Task: estimate the DFT (r2SCAN) result for OsB (space group No. 109).
Answer: M_tot 0.00 μB per formula unit

Q: What does hybrid DFT (HSE06) give for CsRbO (space group R-3m)?
A: The total spin moment per formula unit is 0.00 μB.

Task: estimate the DFT (r2SCAN) result for MnFeGe2 (space group Cmmm) (remark: other calculations of this phase find no net moment).
Answer: net moment per formula unit 3.72 μB

Q: What does DFT (r2SCAN) give for ZrMnSb2 (space group P-3m1)?
A: The total spin moment is 4.21 μB/formula unit.

Q: What does DFT (r2SCAN) give for Mg₃Sb₂ (space group No. 43)?
A: The net magnetic moment is 0.00 μB/formula unit.

Task: estimate the r2SCAN+rVV10 result for K₃Na₃Tl₂Br₈ (space group No. 166).
Answer: total magnetic moment per formula unit 0.00 μB

Task: estimate the r2SCAN+U result for MgV₅O₁₂ (space group No. 1).
Answer: magnetic moment per formula unit 3.00 μB

Task: estimate the r2SCAN+U result for BiMnO(AsO₄) (space group No. 15).
Answer: magnetic moment 0.00 μB per formula unit

Q: What does DFT (r2SCAN) give for Ni₄BeB₄ (space group No. 71)?
A: The total magnetic moment per formula unit is 0.00 μB.

Q: What does r2SCAN+rVV10 give for FrCeS2 (space group P63/mmc)?
A: The total magnetic moment per formula unit is 1.0 μB.

Task: estimate the DFT (r2SCAN) result for Cd₃AsI₃ (space group No. 8).
Answer: net magnetic moment 0.00 μB/formula unit

Task: estimate the DFT (r2SCAN) result for Rb₃SeBr (space group No. 166).
Answer: total spin moment 0.00 μB/formula unit

Task: estimate the r2SCAN+rVV10 result for Li2AlB2 (space group R-3m).
Answer: magnetic moment per formula unit 0.00 μB

Q: What does DFT (r2SCAN) give for ErMn₂O₅ (space group No. 55) (remark: 4f moments left out)?
A: The net moment per formula unit is 0.00 μB.

Q: What does DFT (r2SCAN) give for LiZn3TaN4 (space group C2/m)?
A: The total magnetic moment is 0.00 μB per formula unit.

Task: estimate the hybrid DFT (HSE06) result for La₂MnO₄ (space group No. 139) (remark: not the ground state).
Answer: magnetic moment per formula unit 5.00 μB